Within DFT-r2SCAN, Ir3Rh2V3 in No. 71 is found to have an interband part of Im ε(ω) at a photon energy of 0.5 eV of 104, an interband part of Im ε(ω) at a photon energy of 0.75 eV of 67, an interband part of Im ε(ω) at a photon energy of 1 eV of 54, an interband part of Im ε(ω) at a photon energy of 1.25 eV of 47, an interband part of Im ε(ω) at a photon energy of 1.5 eV of 52 and an interband part of Im ε(ω) at a photon energy of 2 eV of 49.
The (101) surface of ZrPd2 in I4/mmm (ending in Pd over Zr) was studied in DFT-r2SCAN, where its WF equals 4.40 eV.
Conduction-band electrons in C10H16Ag2I4N4 in No. 2 was studied in r2SCAN+SOC, where its thermoelectric power (TEP) at 300 K with doping of 1e+18 per cubic centimetre equals -598 μV/K, its thermoelectric power (TEP) at 300 K with doping of 1e+19 per cubic centimetre equals -400 μV/K, its thermoelectric power (TEP) at 300 K with doping of 1e+20 per cubic centimetre equals -212 μV/K and its thermoelectric power (TEP) at 300 K with doping of 1e+21 per cubic centimetre equals -60 μV/K.
Fe2LuO4 in No. 12 was studied in DFT-HSE06, where its max. abs. magnetic moment per Fe atom (within atomic spheres) equals 3.69 μ_B and its max. abs. magnetic moment per O atom (within atomic spheres) equals 0.14 μ_B.
Within PBEsol+DMFT at 600 K, paramagnetic, Ir2LiO6 in No. 150 is found to have a correlation-induced mass enhancement calculated with DMFT of 1.18, a DMFT-calculated electronic heat capacity coefficient per f.u. of 18.6 mJ/(mol K²), a largest equal-time local moment ⟨m_z²⟩^(1/2) from dynamical mean-field theory (DMFT) of 1.55 μ_B, a maximum persistent local magnetic moment along one axis in the paramagnetic state (DMFT) of 0.20 μ_B and a DMFT spectral gap in the paramagnetic state of 0.0 eV.
Within r2SCAN+U+rVV10, Cl6CrRbTl2 in No. 14 is found to have an E above hull of 37 meV per atom, a D_calc of 4.44 g/cc and a ΔEf with SOC of -1.451 eV atom⁻¹.
Ni2Ag3 in R-3m was studied in DFT-PBEsol, where its elastic stiffness c13 equals 96.69 GPa, its elastic stiffness c33 equals 246.4 GPa, its elastic stiffness c44 equals 43.66 GPa, its highest spin magnetic moment among all atomic sites equals 0.229 μ_B, its Poisson's ratio from the Hill-averaged bulk and shear moduli equals 0.344 and its polycrystalline longitudinal elastic wave velocity vl equals 4.628 km/s.
AsBa2InO in No. 11 was studied in r2SCAN+rVV10, where its Pugh's ductility index (B/G) equals 2.05, its compressional wave velocity equals 3.63 km/s, its transverse elastic wave velocity vt equals 1.98 km/s, its average speed of sound equals 2.20 km/s, its θD equals 214 K and its minimum lattice thermal conductivity equals 0.45 W m⁻¹ K⁻¹.